Crystal, Space group, Method, Result
CsOH·4H₂O, #1, r2SCAN, volume of the conventional unit cell 147.2 Å³; number of formula units Z 1; volume per atom 9.810 Å³
HgZnAsBr, Pna21, r2SCAN+rVV10, volume of the conventional unit cell (Z = 4) 467.2 Å³; volume per atom 29.20 Å³
CdSnPAs, I212121, LDA, volume of the conventional unit cell 411.6 Å³; number of atoms in the cell 16
wüstite (iron monoxide), -, BEEF-vdW, volume of the conventional unit cell (8 atoms) 80.16 Å³